* ZnMnS₂ (space group No. 122), temperature: 300: Boltzmann equation in the hybrid HSE06 (remark: without scattering by spins) HSE06-BTE ⟨κ_l⟩ at 300 K 24.25 W/(m·K), HSE06 lattice thermal conductivity along the least conductive direction at 300 K 23.3 W/(m·K), κ_L anisotropy (max/min) at 300 K from the HSE06 phonon BTE 1.13
* BaZnBr₄ (space group No. 52), temperature: 300: Boltzmann equation in the hybrid HSE06 HSE06-BTE ⟨κ_l⟩ at 300 K 0.45 W/(m·K), HSE06-BTE phonon thermal conductivity at 300 K, minimised over all directions 0.32 W/(m·K), κ_L anisotropy (max/min) at 300 K from the HSE06 phonon BTE 1.71, average phonon linewidth-to-frequency ratio at 300 K from the Boltzmann transport equation with HSE06 5.30 %, coherence fraction κ_C/κ_L at 300 K (HSE06, BTE) 34.00 %